Calculated properties

crystal, symmetry, system, functional, remark, result
Ti₂CN, P4/mmm, -, r²SCAN, -, minimum titanium–carbon bond distance d_min 2.14 Å; minimum titanium–nitrogen bond distance d_min 2.14 Å
YPdAs, P63mc, -, r²SCAN, -, E_form -1.3 eV per atom
α-ZnP2, P43212, -, r²SCAN, -, wavenumber of the most intense Raman band 421 cm^-1; percentage of the total Raman spectral area in the strongest line 19; scattering efficiency of the strongest Raman line 580 ×10⁻⁹ per cm per sr; total Raman scattering efficiency 3100 ×10⁻⁹ per cm per sr; ⟨ε_∞⟩ 9.01
amorphous B58H33Si9 at 1.526 g/cm³, -, -, r2SCAN+rVV10, a learned potential made the glass, Cahill-Pohl minimum thermal conductivity at 300 K 1.5 W/(m·K); Cahill-Pohl minimum thermal conductivity at high temperature 1.9 W/(m·K); compressional wave velocity 6.97 km/s; transverse sound speed c_T 4.27 km/s
ZnBe₃Te₄, I4̄2m, -, HSE, -, calculated minimum direct band gap 2.75 eV; calculated band gap including spin-orbit coupling 2.44 eV
Sb₄Se₃, R3̄m, -, r2SCAN+D3(BJ), -, bulk modulus 36 GPa
As₀.₄₇Te₀.₄₄Ge₀.₀₉ glass, -, -, r2SCAN+rVV10, a learned potential made the glass, harmonic specific heat at 100 K 0.190 J/(g K); harmonic specific heat at 150 K 0.220 J/(g K); harmonic specific heat at 200 K 0.234 J/(g K); harmonic specific heat at 250 K 0.241 J/(g K); harmonic specific heat at 300 K 0.245 J/(g K); harmonic specific heat at 400 K 0.249 J/(g K)
ZrCo₂SiB, I4mm, -, r²SCAN, -, ρ × λ (worst axis) 15.4 ×10⁻¹⁶ Ω m²
KNaO, P4/nmm, "temperature: 300, carriers: electrons, doping: 19", r²SCAN, -, effective PO phonon energy ħω_PO 39 meV; AMSET input longitudinal modulus 68 GPa
TlIrF6, R-3m, -, r²SCAN, -, net spin moment 0.0 μB/atom
VMoMnFeAl, R3m, -, r²SCAN, -, n(V 3d) per atom summed over filled states 3.9; centroid of the occupied V 3d PDOS (E_F = 0) -2.15 eV; n(Mo 4d) per atom summed over filled states 5.5; centroid of the occupied Mo 4d PDOS (E_F = 0) -2.62 eV; n(Mn 3d) per atom summed over filled states 5.6; centroid of the occupied Mn 3d PDOS (E_F = 0) -3.03 eV
Y₄AuTe₂Se, P2/m, -, r2SCAN+rVV10, -, real permittivity ε′ at 633 nm 2.8; absorptive part ε_2 of the complex permittivity for 633 nm light 7.2
KSrFeF₆, P312, -, r2SCAN+U, -, E above hull 82 meV atom⁻¹; crystallographic density D_x 3.32 g cm⁻³
ordered Cs₀.₅Rb₀.₅CdSb, P3̄m1, -, r2SCAN+rVV10, -, E above hull 15 meV atom⁻¹; cohesive energy 2.15 eV per atom; crystallographic density D_x 5.00 g cm⁻³; formation energy with SOC -0.507 eV per atom
Sc₄OsCl₄, C2/c, free holes, HSE06+SOC, -, thermoelectric power (TEP) at 300 K with doping of 1e+18 per cubic centimetre 684 μV/K; thermoelectric power (TEP) at 300 K with doping of 1e+19 per cubic centimetre 485 μV/K; thermoelectric power (TEP) at 300 K with doping of 1e+20 per cubic centimetre 286 μV/K; thermoelectric power (TEP) at 300 K with doping of 1e+21 per cubic centimetre 83 μV/K
La₂CuZn₇, P4̄m2, -, r²SCAN, -, La-site V_zz 5.59 ×10²¹ V/m²; EFG asymmetry parameter η at the La site 0.99; La quadrupolar coupling magnitude 27.9 MHz; highest NQR transition frequency for La 5.34 MHz; Cu-site V_zz 4.75 ×10²¹ V/m²; EFG asymmetry parameter η at the Cu site 0.00
La2TiO5, Pnma, -, r²SCAN, -, n(O 2p) per atom summed over filled states 4.8; occupied O 2p band centre relative to the VBM -1.74 eV
TbIr₃B₂, P6/mmm, free holes, r2SCAN+SOC, "The undoped crystal's own electrons and holes change the coefficient by 10 μV/K or more up to 10²¹ per cm³ at 300 K, up to 10²¹ at 600 K and up to 10²¹ at 900 K, and the second set's often at heavier doping and lower temperature too. Those values, of which some even have their sign reversed, hang on the overlap, and on giving electrons and holes the same relaxation time. r2SCAN can close a real gap. In the DFT code and without spin-orbit coupling, HSE06 gives these bands no gap", thermoelectric power (TEP) at 600 K with doping of 1e+18 per cubic centimetre -21 μV/K; thermoelectric power (TEP) at 600 K with doping of 1e+19 per cubic centimetre -21 μV/K; thermoelectric power (TEP) at 600 K with doping of 1e+20 per cubic centimetre -21 μV/K; thermoelectric power (TEP) at 600 K with doping of 1e+21 per cubic centimetre -20 μV/K
NbIrSi, Pnma, (111) surface plane, r²SCAN, -, work function φ 4.5 eV
Y2NiPt, Amm2, -, r²SCAN, -, ω_p 4.48 eV; rms electron group velocity at E_F 4.73 ×10⁵ m/s; resistivity–mean free path product (ρλ) 12.4 ×10⁻¹⁶ Ω m²; lowest free-carrier plasma energy 3.42 eV; maximum plasma energy ħω_p 5.26 eV; product of bulk resistivity and mean free path (ρ_0λ) along the optimal axis 9.42 ×10⁻¹⁶ Ω m²
ordered FrI₀.₅Br₀.₅, R3̄m, -, r2SCAN+rVV10, -, V/N 55 Å3/atom
Ni3AuGe6, R-3m, -, r²SCAN, -, unscreened plasma energy of the conduction electrons 5.37 eV; minimum Drude plasma frequency over polarization directions 3.57 eV; energy of the lowest plasmon mode 17.45 eV; Q_LSP (−ε′/ε″) at 633 nm 0.10; solar absorptivity of the opaque material 36 %; visible light transmittance of a 10 nm film 16 %
Ti₂V₂Ga, C2/m, -, r²SCAN, -, ω_p 2.03 eV; rms electron group velocity at E_F 1.98 ×10⁵ m/s; resistivity–mean free path product (ρλ) 25.4 ×10⁻¹⁶ Ω m²; lowest free-carrier plasma energy 1.91 eV; maximum plasma energy ħω_p 2.15 eV; product of bulk resistivity and mean free path (ρ_0λ) along the optimal axis 23.5 ×10⁻¹⁶ Ω m²
ordered Sn₀.₅Ge₀.₅S₀.₇₅Se₀.₂₅, Cm, "ε_biax = +2% in the (001) plane, all other strains zero", r²SCAN, doubtful: it relaxed to a cell whose proportions differ from the given one's by over 8%, wavenumber of the lowest-lying optical phonon at the Brillouin zone centre (negative if imaginary) 50.50 cm^-1